Computed values

DFT (r2SCAN) gives La2B3Br (P-6m2) a real part ε1 of the complex permittivity for 633 nm light of 5.0 and an absorptive part ε2 of the complex permittivity for 633 nm light of 13. DFT (r2SCAN) gives Ca2Ir2Ga (C2/c) a mean net atomic charge of Ca from Bader analysis of 1.36 e, a mean net atomic charge of Ir from Bader analysis of -1.46 e and a mean net atomic charge of Ga from Bader analysis of 0.19 e.